[HSE06 hybrid DFT] TaNbWZn (I4/mmm, no. 139): DOS near E_F (about ±0.4 eV) = 0.347 states/eV per atom, G_H = 96.58 GPa, Young's modulus (Voigt–Reuss–Hill average) = 248.9 GPa, maximum zone-centre vibrational frequency of the computational cell = 234.2 cm^-1, E_mix (ref. Nb2WZn and Ta2WZn, both P4/mmm) = -0.027 meV per atom, polycrystalline Poisson's ratio ν (Hill average) = 0.289
[HSE06 hybrid DFT] Ti3Sn (Pm-3m, no. 221), Be-on-Sn substitution, site fraction 1/8: DOS near E_F (about ±0.4 eV) = 0.920 states/eV per atom
[HSE06 hybrid DFT] Pt2Pd2Ni2AlGa (Pmmm, no. 47), 2:2 superlattice (remark: doubtful: the cell isn't fully relaxed): DOS near E_F (about ±0.4 eV) = 0.219 states/eV per atom, DOS spin polarization near E_F = -19.39 %, max. atomic spin moment m_s = 0.963 μB
[MS-PBEl] TaMn4Ru (F-43m, no. 216), Ni-on-Ru substitution, site fraction 1/4 (remark: doubtful: the average over energy may be far from the value at the Fermi level itself, and can even change the other way): DOS near E_F (about ±0.4 eV) = 1.117 states/eV per atom